Calculated properties

Task: estimate the PET-OMAD-S (machine-learned potential) result for MgLaAuP2 [P3m1].
Answer: lowest zone-center optical phonon frequency (negative if imaginary) 69.88 1/cm, mean coefficient of linear thermal expansion at room temperature 15.94 ×10⁻⁶ K⁻¹, linear thermal expansivity normal to the c-axis at room temperature 12.93 ×10⁻⁶ K⁻¹, linear expansion coefficient α∥c at room temperature 21.98 ×10⁻⁶ K⁻¹, mean Gruneisen parameter ⟨γ⟩ (300 K) 2.120 and constant-pressure heat capacity (Cp) at room temperature 119.35 J/(mol K)

Task: estimate the r2SCAN result for tetragonal Ti5Se4 [I4/m].
Answer: energy above the ground-state hull 0.0 meV atom⁻¹, cohesive energy per atom 4.90 eV atom⁻¹, DOS at the Fermi level 0.48 per eV per atom, γ_bare 10.17 mJ/(mol K²) and ρ_calc 5.55 g/cm^3

Q: What does r2SCAN give for rhombohedral Y8As3Se5 [R-3m]?
A: The energy above the ground-state hull is 0.0 meV atom⁻¹, the cohesive energy per atom is 5.38 eV atom⁻¹, the DOS at the Fermi level is 0.30 per eV per atom, the γ_bare is 11.5 mJ/(mol K²) and the ρ_calc is 5.69 g/cm^3.

Q: What does r2SCAN, harmonic, at constant volume give for HfTaWB2 [P42/mnm]?
A: The harmonic heat capacity CV at 298 K (r2SCAN) is 100.0 J/(mol K).

Task: estimate the r2SCAN result for Ba24Sr5 [Cm].
Answer: energy above the ground-state hull 59 meV atom⁻¹, cohesive energy per atom 1.96 eV atom⁻¹, DOS at the Fermi level 0.84 per eV per atom, γ_bare 57.1 mJ/(mol K²) and ρ_calc 3.29 g/cm^3

Q: What does PET-OMAD-S (machine-learned potential) give for trigonal Sc2InN3 [P-3m1]?
A: The S(298.15 K) is 111.96 J/(mol K).

Q: What does r2SCAN give for Co65Nb20Fe15 glass (at.%) (remark: a learned potential made the glass; some cells are partly ordered)?
A: The vibrational entropy at room temperature is 3.72 k_B per atom and the vibrational zero-point energy is 34.7 meV atom⁻¹.

Q: What does r2SCAN give for the compound Cu10Sb3?
A: The volume change on formation from the elements is -11.74 %, the formation energy is 108.0 kJ/mol, the E_hull (compound itself excluded from the hull) is 108.0 kJ/mol, the Young's modulus is 92.300 GPa, the volume modulus of elasticity is 114.3 GPa and the G is 33.8 GPa.